Simulation summary

DFT (r2SCAN) run on CuCd2P2O8 (space group P-1, no. 2) finished: phonon cutoff frequency = 1142 1/cm, highest zone-centre LO frequency = 1127 1/cm, mean phonon frequency = 445 1/cm, Debye temperature ΘD based on the mean phonon frequency ⟨ω⟩ = 853 K, widest phononic band gap = 284 1/cm, E_ZPE = 82.7 meV/atom